{"formula": "Pm-3m FeCo(110) on P31c Si3N4(10-10)", "xc": "r2SCAN+rVV10", "remark": "this method failed a lab check: work of separation", "work of separation [J/m²]": 2.37}
{"formula": "film of ZrOS(110) on WS2(0001)", "xc": "r2SCAN+rVV10", "work of separation [J/m²]": 0.27, "shortest distance across [Å]": 3.12, "interface dipole [eV]": 0.36}
{"formula": "Au(111) on rock salt-type BaO(110)", "xc": "r2SCAN+rVV10", "remark": "this method failed a lab check: a work of adhesion's change between two substrates", "work of separation [J/m²]": 0.97, "work of adhesion (at most twice the metal's surface energy) [J/m²]": 0.97, "contact angle [degrees]": 102}
{"formula": "film of Bi4O7(010) on InSe(0001) [P-6m2]", "xc": "r2SCAN+rVV10", "work of separation [J/m²]": 0.219, "shortest distance across [Å]": 3.45, "interface dipole [eV]": -0.138}
{"formula": "film of NbRh3(100) on TiAlN2(001) [rock salt (100)]", "xc": "r2SCAN+rVV10", "work of separation [J/m²]": 3.55, "shortest distance across [Å]": 2.27, "contact potential [eV]": 3.03}
{"formula": "film of Na3P(10-11) on KO(110)", "xc": "r2SCAN+rVV10", "work of separation [J/m²]": 0.635, "shortest distance across [Å]": 2.23, "interface dipole [eV]": 1.03}
{"formula": "Pnma GdGaO3(110) on R-3 ZnPtF6(01-12)", "xc": "r2SCAN+rVV10", "work of separation [J/m²]": 1.34, "shortest distance across [Å]": 1.89, "interface dipole [eV]": -2.88}
{"formula": "film of CuAu3(111) on SrMg2Sb2(0001)", "xc": "r2SCAN+rVV10", "remark": "this method failed a lab check: work of separation", "work of separation [J/m²]": 1.34}